compound & space group & theory & result \\
\hline
Y2ZnHfO6 & C2/m & HSE06 & unit cell volume (20 atoms) 251.6 Å³ \\
LiAg5In2Al4Se12 & I-4 & MACE-MPA-0 (machine-learned potential) & cell volume V 1265 Å³; number of atoms in the cell 48; volume per atom 26.35 Å³ \\
ordered Sn₀.₄Si₀.₂Ge₀.₄ & R3m, no. 160 & HSE06 & volume of the conventional unit cell (hexagonal axes, 30 atoms) 806.7 Å³ \\
Sc₃TiO₆ & P1̄, no. 2 & r2SCAN+U & cell volume V 234.0 Å³; number of atoms in the cell 20; volume per atom 11.70 Å³ \\
WFe₂ Laves phase & - & r2SCAN & unit-cell volume (Z = 4) 154.8 Å³ \\
Be₂SSe & I4̄2d, no. 122 & PBEsol & unit cell volume 247.2 Å³; number of formula units Z 4 \\
In3PAs2 & P3m1 & SevenNet-l3i5 (machine-learned potential) & conventional cell volume (6 atoms) 171.5 Å³; volume per atom 28.58 Å³ \\
TeMoO6 & P4/mmm & PET-MAD-S 1.6 (machine-learned potential) & unit-cell volume (8 atoms) 108.6 Å³ \\